- A-type Pr2O3: r²SCAN+D3 conventional cell volume (5 atoms) 79.20 Å³, volume per atom 15.84 Å³
- ordered Sr0.5Ca0.5Br2 (P4/nmm, No. 129): rev-vdW-DF2 unit cell volume 399.1 Å³, number of atoms in the cell 12
- Al5Mo7N14 (Cm, No. 8): r²SCAN unit cell volume (Z = 6) 1518 Å³
- Mg2SnGeN4 (I-4, No. 82): GGA-PBEsol unit cell volume 205.5 Å³, number of formula units Z 2
- K2Rb2CdP2 (R3m, No. 160): SCAN+rVV10 cell volume V (hexagonal axes) 786.6 Å³, number of formula units Z 3
- BaCO3 (C2/m): GGA-PBEsol unit cell volume 311.7 Å³, number of atoms in the cell 20
- Pd6Cu (C2/m): r²SCAN unit-cell volume (14 atoms) 202.8 Å³, volume per atom 14.49 Å³
- Rb2NaLiTe2 (P-4m2, No. 115): HSE volume of the conventional unit cell (6 atoms) 211.8 Å³